Formula  Space group  Case  Functional  Result
Ca4ZrTa3N8  R-3m  -  r²SCAN  absolute value of eQV_zz/h at the tantalum nucleus 401 MHz; Ta NQR frequency ν_NQR (highest line) 85.6 MHz
HfLiNaO6Te  R3  -  r²SCAN  median optical transition energy 10.00 eV
Fe2InO4  P2/c  (30-1) surface plane, terminated by O (out of InO2) over Fe, O (out of InO2), Fe, O, InO (out of InO2), O, Fe, O, InO (out of InO2) and O  r²SCAN  local magnetic moment of the topmost Fe atoms 3.48 μ_B
MgZnCu2N  P4/mmm  -  r²SCAN  D_calc 5.648 g cm⁻³; mean NN distance 2.155 Å; unit-cell edge length a 3.837 Å; cell length c 4.609 Å; average of the 2 shortest interatomic distances from the Zn site 2.305 Å
PtSeTe/MoxW1−xSe2 (x = 0.75) bilayer  -  -  HSE06 with r2SCAN's spin-orbit shift  theoretical energy gap of Mo0.75W0.25Se2 1.776 eV; theoretical energy gap of PtSeTe 1.131 eV
Ga2Pd3Pt3  Pmmm  -  r²SCAN  4p orbital population per Ga atom (occupied states) 2.0; normalized first moment of the occupied Ga 4p projected density of states about E_F -4.37 eV
Cd2HgSeTe2  Cmc2_1  (100) surface plane, terminated by Te over Cd, from the bulk band edges  HSE06  surface electron affinity 4.6 eV
PbSnTe2  P4/mmm  -  r2SCAN+rVV10  modulus of elasticity in shear 29.4 GPa; modulus of elasticity in tension 72.6 GPa; Poisson's ratio ν 0.23; D_calc 7.31 g cm⁻³; B 45.6 GPa; elastic anisotropy index Aᵁ 2.5
BaCo2N2Pd2Sr3  Fmmm  -  SevenNet-0 (machine-learned potential)  bulk modulus B_0 59 GPa
BaCl6LiSc  P-31c  -  r2SCAN+rVV10  hole effective mass m_h* in the (001) plane 10 m₀; hole effective mass along the c axis 7.5 m₀
Ge7Pd5  I4mm  -  HSE03  cell volume per atom 17 Å^3/atom
Ge7Na8O12Sn  R3  -  r²SCAN  bulk modulus B_0 42 GPa
Se8Sn3Te  R-3m  +2.25% shear strain between [11-20] and [0001]  rVV10  lowest zone-centre optic mode frequency (negative when imaginary) 45.67 cm^-1
VRh2  I4/mmm  -  MACE-MPA-0 (machine-learned potential)  C44 109.0 GPa; isotropic Poisson ratio (VRH) 0.307; longitudinal acoustic velocity (polycrystalline average) 5.767 km s⁻¹; transverse elastic wave velocity in the polycrystal 3.045 km s⁻¹; θ_D from elastic constants 421.9 K
O4Rb2W  C2/m  -  r²SCAN  electron DOS effective mass 0.55 m₀; effective density of states for electrons at T = 300 K 1e+19 per cm³; energy separation to the next conduction band 0.37 eV; m_h 6.6 m₀; density-of-states mass m_d* for holes 5.2 m₀; effective density of states at the valence band edge at 300 K 3e+20 per cm³
Na2PaSc2Se6  C2/m  -  r2SCAN+rVV10  convex hull distance ΔE_hull 30 meV atom⁻¹; cohesion energy 4.83 eV/atom; D_calc 4.93 g cm⁻³; E_form (SOC) -1.759 eV/atom
P2Se  Cm  -  r2SCAN+rVV10  electron DOS effective mass 1.0 m₀; effective density of states for electrons at T = 300 K 2.5e+19 per cm³; energy separation to the next conduction band 0.66 eV; m_h 0.77 m₀; density-of-states mass m_d* for holes 1.1 m₀; effective density of states at the valence band edge at 300 K 2.9e+19 per cm³
CmO2  Fm-3m  -  HSE06  theoretical electronic band gap 0.0 eV
BrCl3La4O4  P4mm  -  r²SCAN  electron DOS effective mass 0.91 m₀; effective density of states for electrons at T = 300 K 2.2e+19 per cm³; energy separation to the next conduction band 0.15 eV; m_h 2.5 m₀; density-of-states mass m_d* for holes 4.8 m₀; effective density of states at the valence band edge at 300 K 2.7e+20 per cm³
BiIn3Na4S8  R-3m  -  r²SCAN  electron effective mass 0.46 m₀
AlAsGe2Si2  P3m1  -  r²SCAN  modulus of elasticity in shear 56 GPa; modulus of elasticity in tension 136 GPa
Ba2MnO7Si2  C2/c  (110) surface plane, terminated by O over O and BaSi, from the bulk band edges  r2SCAN+U  surface electron affinity 1.5 eV
beta-HNSr  -  holes in the valence band  r2SCAN with spin–orbit coupling  thermoelectric power (TEP) at 300 K with doping of 1e+18 per cubic centimetre 535 uV/K; thermoelectric power (TEP) at 300 K with doping of 1e+19 per cubic centimetre 341 uV/K; thermoelectric power (TEP) at 300 K with doping of 1e+20 per cubic centimetre 178 uV/K; thermoelectric power (TEP) at 300 K with doping of 1e+21 per cubic centimetre 80 uV/K
LiTaCoGa  F-43m  -  r²SCAN  electron DOS effective mass 7.0 m₀; effective density of states for electrons at T = 300 K 4.7e+20 per cm³; energy separation to the next conduction band 0.34 eV; m_h 0.54 m₀; density-of-states mass m_d* for holes 1.8 m₀; effective density of states at the valence band edge at 300 K 5.9e+19 per cm³
B2Ir2Tb  Fddd  -  r²SCAN  C11 230 GPa; C12 168 GPa; C13 218 GPa; C22 351 GPa; C23 143 GPa; C33 264 GPa
wurtzite-derived Mg2SbN3  Cmc21  holes  r2SCAN with spin–orbit coupling  (S²σ/τ)_max at T = 300 K subject to abs(S) ≥ 100 μV/K 9.0 ×10¹⁰ W/(m K² s)
Pt2S4Se2Sn  P3m1  +3% uniaxial strain along [1-100], other dimensions held  HSE06+D3(BJ)  lowest zone-centre optic mode frequency (negative when imaginary) 27.00 cm^-1
Hf2RhV3  R-3m  +0.5% biaxial strain in the (0001) plane  HSE06  theoretical electronic band gap 0.0 eV
Se2Sn4Te3Zn  R3m  -  PET-OMAD-S (machine-learned potential)  C11 27.99 GPa; C12 65.10 GPa; C13 35.10 GPa; C33 66.50 GPa; C44 -0.54 GPa
AuTi2V2  I4/mmm  -  HSE06  enthalpy of formation -0.2 eV/atom
Ta2NiS5  Cmcm  -  vdW-DF2  enthalpy of formation -1.0 eV/atom
AsCeH2Ni  P6_3/mmc  -  r²SCAN  net magnetic moment μ 0.0 μ_B/atom